Q: What does HSE06 hybrid DFT give for gamma-magnesium hydride [Pbcn]?
A: The unit cell volume (Z = 4) is 118.0 Å³.

Task: estimate the DFT (PBE) result for trigonal GaAlN2 [P3m1].
Answer: unit cell volume 45.74 Å³, number of formula units Z 1 and volume per atom 11.44 Å³